Simulation summary

crystal; symmetry; system; functional; surface electron affinity χ [eV]
LaGeS₃(010) slab; P2₁/c; outermost layer half a layer of S, subsurface half a layer of S, La, Ge, S, S, Ge, La and 2 S, from the bulk band edges; r²SCAN; 3.9